Simulation summary

Heusler TiRu2Al in Fm-3m by r2SCAN -> heat of formation -0.84 eV/atom